{"compound": "hexagonal Mg (0001) on top of rhombohedral LaAlO3 (10-14), fit 3", "method": "r²SCAN+rVV10", "shortest distance across [Å]": 1.96, "interface dipole [eV]": 0.522}
{"compound": "intermetallic Fe2Pd6Ga", "space_group": "Fmmm", "method": "DFT-r2SCAN", "states at the Fermi level per eV per atom of its element (Fe 3d)": 0.78, "states at the Fermi level per eV per atom of its element (Pd 4d)": 0.26, "states at the Fermi level per eV per atom of its element (Ga 4s)": 0.069, "states at the Fermi level per eV per atom of its element (Ga 4p)": 0.31}
{"compound": "Zn2P4O12·8H2O", "space_group": "P-1", "method": "DFT-HSE06", "computed least direct gap [eV]": 7.11, "computed band gap with spin-orbit coupling [eV]": 6.97}
{"compound": "intermetallic CaNi2Zn5", "space_group": "Immm", "method": "DFT-r2SCAN", "resistivity times mean free path along worst axis [×10⁻¹⁶ Ω m²]": 12.6}
{"compound": "Co2PdTa4Se12", "space_group": "C2/m", "method": "r²SCAN+rVV10", "states at the Fermi level [per eV per atom]": 0.054}
{"compound": "strontium cobalt indium oxide Sr2CoInO5", "space_group": "Cmc2_1", "system": "at T = 600 K", "method": "r²SCAN+U", "cubic forces at classical thermal displacements percent of harmonic": 26, "four phonon percent of heat carrying phonons scattering": 20, "tunnelling percent of conductivity": 35}
{"compound": "SrCuPaS4", "space_group": "P21/m", "method": "DFT-r2SCAN", "electron mass (at 5° from c) [m_e]": 7.2, "electron mass (at 5° from the normal to the bc plane) [m_e]": 13, "electron mass (along b) [m_e]": 26}
{"compound": "strontium beryllium oxide SrBe3O4", "space_group": "P-62c", "system": "mobile holes (h⁺)", "method": "HSE06 with spin–orbit coupling", "Seebeck coefficient at 900 K (doping 1e+18 per cm³) [μV/K]": 818, "Seebeck coefficient at 900 K (doping 1e+19 per cm³) [μV/K]": 620, "Seebeck coefficient at 900 K (doping 1e+20 per cm³) [μV/K]": 422, "Seebeck coefficient at 900 K (doping 1e+21 per cm³) [μV/K]": 230}
{"compound": "lithium calcium fluoride Li5CaF7", "space_group": "Cmcm", "method": "DFT-HSE06", "computed least direct gap [eV]": 10.29}
{"compound": "Rb2HOBr", "space_group": "P2_1/m", "system": "-0.5% [001] uniaxial strain", "method": "DFT-PBEsol", "energy relative to the unstrained cell [meV/atom]": 0.046, "uniaxial stress, positive in tension [GPa]": -0.115}
{"compound": "intermetallic MgAgGa14", "space_group": "P4/mmm", "method": "DFT-r2SCAN", "colour CIELAB (L*)": 96, "colour CIELAB (a*)": 0.00, "colour CIELAB (b*)": 0.00, "colour CIELAB (C*)": 0.00}
{"compound": "BaCdO2", "space_group": "Pnma", "system": "at 300 K", "method": "DFT-r2SCAN", "lattice thermal conductivity [W/(m K)]": 3.6, "isotopically pure lattice thermal conductivity [W/(m K)]": 3.7, "lattice thermal conductivity in 100 nm grains [W/(m K)]": 2.7, "lattice thermal diffusivity [mm²/s]": 1.7, "isochoric heat capacity [MJ/(m³ K)]": 2.20, "heat capacity weighted anharmonic linewidth percent of frequency": 3.8}
{"compound": "ζ-V4C3", "method": "DFT-PBEsol", "resistivity at 300 K of a square wire 8 nm wide [μΩ cm]": 37.3}
{"compound": "Zn4In2Ga5", "space_group": "P-1", "method": "DFT-r2SCAN", "resistivity times mean free path along worst axis [×10⁻¹⁶ Ω m²]": 14.9}
{"compound": "Sc7Ga3N2", "space_group": "Cmmm", "system": "(110) surface, ending in Ga over Sc", "method": "DFT-r2SCAN", "work function [eV]": 3.47}
{"compound": "intermetallic SrIn4", "space_group": "C2/m", "method": "DFT-r2SCAN", "field gradient Vzz (Sr) [×10²¹ V/m²]": 1.12, "field gradient's asymmetry (Sr)": 0.71, "quadrupole coupling size (Sr) [MHz]": 8.25, "highest NQR line (Sr) [MHz]": 1.32}
{"compound": "Au (001)/WO2 (111)", "method": "r²SCAN+rVV10", "work of separation [J/m²]": 1.45, "work of adhesion (at most twice the metal's surface energy) [J/m²]": 1.45, "contact angle [degrees]": 88, "spacing [Å]": 2.10}
{"compound": "La6Ge2SbSe3", "space_group": "C2/m", "method": "r²SCAN+rVV10", "elastic constant (C44) [GPa]": 64.4, "elastic constant (C55) [GPa]": 30.6, "elastic constant (C66) [GPa]": 28.2, "elastic constant (C15) [GPa]": 17.9, "elastic constant (C25) [GPa]": -8.1, "elastic constant (C35) [GPa]": -5.4}
{"compound": "magnesium rhodium arsenide Mg4Rh7As6", "space_group": "Im-3m", "system": "(211)-oriented surface", "method": "DFT-r2SCAN", "work function [eV]": 4.20}
{"compound": "lanthanum magnesium nitride La2Mg3N4", "space_group": "R-3m", "method": "DFT-r2SCAN", "volume [Å³ per atom]": 15.3}
{"compound": "cesium lanthanum mercury iodide CsLaHgI6", "space_group": "C2", "method": "r²SCAN+rVV10", "energy of formation [eV per atom]": -1.22}
{"compound": "tantalum gallium germanide Ta5GaGe2", "space_group": "I4/mcm", "method": "DFT-r2SCAN", "states at the Fermi level per eV per atom of its element (Ta 5d)": 0.23, "states at the Fermi level per eV per atom of its element (Ga 4s)": 0.002, "states at the Fermi level per eV per atom of its element (Ga 4p)": 0.029, "states at the Fermi level per eV per atom of its element (Ge 4s)": 0.002, "states at the Fermi level per eV per atom of its element (Ge 4p)": 0.047}
{"compound": "palladium thallium arsenide Pd5TlAs", "space_group": "P4/mmm", "method": "DFT-r2SCAN", "resistivity at 300 K [μΩ cm]": 15.0}
{"compound": "intermetallic YPtAl11", "space_group": "C2/m", "method": "DFT-r2SCAN", "plasma frequency [eV]": 5.88, "rms Fermi velocity [×10⁵ m/s]": 7.21, "resistivity times mean free path [×10⁻¹⁶ Ω m²]": 11.0, "lowest plasma frequency [eV]": 4.83, "highest plasma frequency [eV]": 6.82, "resistivity times mean free path along best axis [×10⁻¹⁶ Ω m²]": 8.51}